Calculated properties

Formula  Symmetry  Case  Method  Remark  Result
TaS₃  P2₁/m  -  r2SCAN+rVV10  -  mean on site force constant (Ta) 299 N/m; mean on site force constant (S) 158 N/m
Ga₄Sb₃As  P4̄3m  Ga vacancy defect  r2SCAN+rVV10 with HSE06 band edges  further charges may be stable  zero phonon line (electron capture at charge -1) 0.26 eV; relaxation energy (electron capture at charge -1) 0.17 eV; mean phonon energy (electron capture at charge -1) 15 meV; lower bound on the Huang Rhys factor (electron capture at charge -1) 11.0; classical barrier to nonradiative capture (electron capture at charge -1) 0.01 eV
amorphous Si59Al41 oxynitride with 49% N  -  -  r2SCAN with HSE06's shift  a learned potential made the glass  theoretical Tauc gap 4.998 eV; refractive index at 633 nm 1.803
baddeleyite-type HfO₂  -  N–Ti complex (Nᵢ–Ti(Hf))  hybrid DFT (HSE06)  Ti_Hf–N_i can rearrange into a lower defect  metastable transition level above valence band (+4/+3) 0.24 eV; metastable transition level below conduction band (+4/+3) 5.45 eV; metastable transition level above valence band (+1/0) 2.79 eV; metastable transition level below conduction band (+1/0) 2.89 eV; metastable transition level above valence band (0/-1) 2.53 eV; metastable transition level below conduction band (0/-1) 3.15 eV